Simulation summary

Mo4GaSe8 (space group #119), Te_{Se} (3-fold site), 1 of 16 replaced | r2SCAN+D3(BJ)-ATM (remark: doubtful: the cells may differ in a second way, such as a distortion that only some of them made, so their differences needn't come from the stated change) | N(E) within ~0.4 eV of EF: 0.275 states/eV per atom | spin polarisation near the Fermi level: -22.43 % | net μ_spin per cell: 1.99 μB | largest local spin magnetic moment μ_spin: 0.224 μB
VNi3Se4 (space group P-43m) | r2SCAN-L | N(E) within ~0.4 eV of EF: 0.887 states/eV per atom
HoSe (space group #139) | WC | N(E) within ~0.4 eV of EF: 0.507 states/eV per atom | largest local spin magnetic moment μ_spin: 4.063 μB
Y2ScGaN (space group #123), neutral Ga_{Sc}, 30 atoms per supercell | DFT-PBEsol | N(E) within ~0.4 eV of EF: 0.472 states/eV per atom
MgRu2Ge2 (space group #139), Pb_{Mg}, 1 of 5 replaced | DFT-r2SCAN | N(E) within ~0.4 eV of EF: 0.366 states/eV per atom
ScRh2NiB (space group P4/mmm), neutral B vacancy, 30-atom cell | r2SCAN+rVV10 | N(E) within ~0.4 eV of EF: 0.597 states/eV per atom
TaNiTe2 (space group #53) | DFT-HSE06 | N(E) within ~0.4 eV of EF: 0.331 states/eV per atom
BaPdCu5P2 (space group #123), neutral V_{P}, 36 atoms per supercell | r2SCAN+SOC | N(E) within ~0.4 eV of EF: 0.317 states/eV per atom
PdAuAl2 (space group P-3m1) | DFT-HSE06 | N(E) within ~0.4 eV of EF: 0.345 states/eV per atom
LaRh2Si2 (space group #139), in the unit cell of URh2Si2 | DFT-HSE06 | N(E) within ~0.4 eV of EF: 0.337 states/eV per atom
PbCoS2 (space group P4/nmm), spins alternating (110) planes | DFT-r2SCAN | N(E) within ~0.4 eV of EF: 0.484 states/eV per atom
In6Se3S (space group #6) | N12 | N(E) within ~0.4 eV of EF: 0.227 states/eV per atom | E_mix (ref. In3Se2 and In3S2, both R-3m): 3.639 meV per atom
Nb6C5N (space group P-31m) | DFT (LDA) | N(E) within ~0.4 eV of EF: 0.447 states/eV per atom
Pt7Ni4 (space group #2) | DFT (LDA) (remark: doubtful: the average over energy may be far from the value at the Fermi level itself, and can even change the other way) | N(E) within ~0.4 eV of EF: 1.560 states/eV per atom
V3MnGa2C2 (space group #187) | optPBE-vdW | N(E) within ~0.4 eV of EF: 0.611 states/eV per atom | spin polarisation near the Fermi level: 3.41 % | largest local spin magnetic moment μ_spin: 2.335 μB
W3Ag (space group #221) | MS2 | N(E) within ~0.4 eV of EF: 0.586 states/eV per atom
Ga7N6Sb (space group #160) | DFT-r2SCAN | N(E) within ~0.4 eV of EF: 0.086 states/eV per atom
Cu3AlS4 (space group #121), neutral V_{Cu} (site 2 of 2), 40 atoms per supercell | DFT-r2SCAN | N(E) within ~0.4 eV of EF: 0.649 states/eV per atom
SrGeS3 (space group #221) | DFT-r2SCAN | N(E) within ~0.4 eV of EF: 0.462 states/eV per atom | Hill-averaged shear modulus GH: 34.81 GPa | VRH Young's modulus: 89.11 GPa | C11: 124.8 GPa | C12: 38.91 GPa | C44: 30.24 GPa
SnInO4 (space group #119) | r2SCAN+D3(BJ) | N(E) within ~0.4 eV of EF: 1.000 states/eV per atom
AlB2-type MgB2 (space group #191), Nb_{Mg}, 1 of 8 replaced | DFT-r2SCAN | N(E) within ~0.4 eV of EF: 0.259 states/eV per atom
Zr2TiAl3 (space group P63/mmc), neutral Al-on-Zr antisite, 36-atom cell | BEEF-vdW | N(E) within ~0.4 eV of EF: 0.888 states/eV per atom
CaCu2O3 (space group #59), -1.5% uniaxial deformation along [100] | HISS | N(E) within ~0.4 eV of EF: 0.190 states/eV per atom | energy relative to the unstrained structure: 1.580 meV per atom | σ (uniaxial, tension positive): -2.572 GPa
Ti3C (space group #62) | DFT-r2SCAN | N(E) within ~0.4 eV of EF: 0.655 states/eV per atom | Hill-averaged shear modulus GH: 102.6 GPa | VRH Young's modulus: 254.3 GPa | ν (Hill average): 0.239 | polycrystalline longitudinal sound velocity: 7.866 km/s | S-wave velocity of the polycrystalline material: 4.604 km/s